Calculated properties

[GGA-PBEsol] tetragonal ZrTiSi (zirconium titanium silicide) (#139), (114) facet: surface energy = 2.2 J/m²
[r2SCAN+rVV10] monoclinic Ag₂ZnSnTeS₃(010) surface (#8): surface energy = 0.6 J/m²
[r²SCAN] orthorhombic SrCO₃(110) surface (#40), 10.7 Å film: surface energy = 0.3 J/m²
[r²SCAN] InGa2AlO6 (Pna21), (001) surface (remark: may be polar): surface energy = 1.6 J/m²
[r²SCAN] hexagonal Ba(ClO₄)₂·3H₂O(112̄2) surface (#176), O termination above a half-occupied layer of H and 2 O: surface energy = 0.2 J/m²
[GGA-PBEsol] NbO-type WN(110) surface, 6.7 Å film: surface energy = 3.7 J/m²
[r2SCAN+rVV10] orthorhombic Cu₂CdGeTe₂Se₂(011) surface (#42): surface energy = 0.5 J/m²
[r2SCAN+rVV10] monoclinic K₂PbSnI₂Cl₄(001) surface (#14): surface energy = 0.2 J/m²
[r²SCAN] hexagonal Ti₅As₃ (titanium arsenide) (#193), (101̄0) facet: surface energy = 1.4 J/m²
[r²SCAN] cubic KPaO₃ (potassium protactinium oxide) (#221), (100) facet (remark: may be polar): surface energy = 1.4 J/m²
[r2SCAN+rVV10] LaBN2 (R-3c), (01-12) surface: surface energy = 1.4 J/m²
[r2SCAN+rVV10] chalcopyrite LiInTe2 (I-42d), (101) surface: surface energy = 0.5 J/m²
[r²SCAN] L21 Co₂CrGa(110) surface: surface energy = 2.3 J/m²
[r2SCAN+rVV10] tetragonal La₂AlSb₄ (lanthanum aluminum antimonide) (#115), (100) facet, a half-occupied layer of LaSb₂ termination above LaAlSb₂: surface energy = 0.9 J/m²
[r2SCAN+rVV10] SOF2 (Cm), (11-1) surface (remark: perhaps lowered by a distortion): surface energy = 0.2 J/m²
[GGA-PBEsol] Hf3Si2 (P4/mbm), (210) surface: surface energy = 2.5 J/m²
[r²SCAN] monoclinic Cs₃LuHf₂Ge₃TeO₁₆(001) surface (#8) (remark: may be polar): surface energy = 0.8 J/m²
[RPBE] tetragonal intermetallic Co₃Pd₅(102) surface (#123): surface energy = 1.4 J/m²
[r2SCAN+U] monoclinic ZnFe₂(SeO₃)₄(010) surface (#7), 2 O termination above Se: surface energy = 0.5 J/m²
[r2SCAN+rVV10] rhombohedral Sr₈PtN₄ (strontium platinum nitride) (#166), (0001) facet: surface energy = 0.6 J/m²
[r²SCAN] V6O13 (C2/m), (100) surface, ending in half a plane of O over O and V: surface energy = 0.9 J/m²
[r²SCAN] orthorhombic intermetallic SrRhBi(100) surface (#62): surface energy = 0.8 J/m²
[r²SCAN] τ-Hf₂Co₂₁B₆(110) surface: surface energy = 2.7 J/m²
[HISS+SOC] hexagonal Y₃PtAl₃Ge₂ (yttrium platinum aluminum germanide) (#189), (101̄0) facet, 6.0 Å film (remark: doubtful: it includes the strain energy of another functional's geometry): surface energy = 1.2 J/m²
[r²SCAN] Sc2Se2S (C2/m), (001) surface: surface energy = 0.6 J/m²
[r²SCAN] C15 SrPt₂(331) surface: surface energy = 1.2 J/m²
[MACE-MPA-0 (machine-learned potential)] trigonal TlCrVI₆ (thallium chromium vanadium iodide) (#149), (112̄0) facet, 7.1 Å film: surface energy = 0.1 J/m²
[GGA-PBEsol] tetragonal intermetallic TiW₈(110) surface (#139), 13.4 Å film: surface energy = 3.5 J/m²
[r²SCAN] orthorhombic FeB₂ (iron boride) (#62), (100) facet, 2 B termination above Fe: surface energy = 2.9 J/m²
[r²SCAN] ZrBeB (P63/mmc), (10-13) surface: surface energy = 2.7 J/m²
[r²SCAN] orthorhombic Hf₃BN₂(010) surface (#71): surface energy = 1.7 J/m²
[r2SCAN+rVV10] monoclinic TlI₂ (thallium iodide) (#14), (101) facet: surface energy = 0.2 J/m²